| Crystal | Symmetry | System | Method | Cleavage energy [J m-2] |
|---|---|---|---|---|
| TlGaGe2Te2 | R3m | sheet, 2 layers | PBE+D3(BJ) | 0.35 |